Simulation summary

With the study of a defect in DD-RSH-CAM (with r²SCAN+rVV10's lattice and size correction), we obtain for an interstitial beryllium atom in high-temperature germanium diselenide a defect's donor level by DD-RSH-CAM, below the conduction-band bottom of 1.59 eV and a defect's deepest level by DD-RSH-CAM, from the nearer band edge of 1.59 eV.